With r2SCAN, we obtain for CsSr$_4$B$_3$O$_9$ (Ama2, #40) an energy above the convex hull of 0.0 meV/atom, a crystal binding energy relative to isolated atoms of 6.03 eV atom⁻¹ and a density ρ of 4.65 g/cm^3. With r2SCAN, we obtain for Ca3Ni4Zn4 (I-43m) an abs. cross section per particle volume (small sphere in water, 400–700 nm) of 27 μm²/μm³ and an abs. cross section per particle volume (small sphere in water, 700–1350 nm) of 5.0 μm²/μm³.